Calculated properties

Within r2SCAN, 193Ir Mössbauer spectroscopy of GaZrIr2 (I4/mmm, no. 139) is found to have an Ir IS vs. Ir metal of -0.01 mm/s.
193Ir Mössbauer spectroscopy of Au2IrLa8C (P-1, no. 2) was studied in r2SCAN, where its Ir IS vs. Ir metal equals 3.24 mm/s.